Rb2Ir3S6 (space group #12) / r2SCAN / energy above hull 5 meV/atom / cohesive energy 4.45 eV/atom / states at Fermi level 0.60 per eV per atom / unenhanced Sommerfeld coefficient 15.6 mJ/(mol K²) / density 6.23 g/cm³ / formation energy with spin-orbit coupling -0.772 eV/atom
Cs2NaCrF6 (space group #166) / r2SCAN+U / isochoric heat capacity (50 K) 67 J/(mol K) / isochoric heat capacity (100 K) 129 J/(mol K) / isochoric heat capacity (200 K) 193 J/(mol K) / isochoric heat capacity (298 K) 219 J/(mol K) / isochoric heat capacity (600 K) 241 J/(mol K) / isochoric heat capacity (1000 K) 246 J/(mol K)